DFT results

crystal, space group, system, method, result
wurtzite Ge0.5Si0.5, No. 186, free holes, HSE06+SOC, thermoelectric power (TEP) at 600 K with doping of 1e+18 per cubic centimetre 478 μV/K; thermoelectric power (TEP) at 600 K with doping of 1e+19 per cubic centimetre 290 μV/K; thermoelectric power (TEP) at 600 K with doping of 1e+20 per cubic centimetre 136 μV/K
Ta3V, Immm, -, r²SCAN, density 14.38 g/cm3; energy above the lowest-energy combination of other phases 79 meV/atom; atomization energy per atom 7.11 eV per atom; D(EF) 1.20 per eV per atom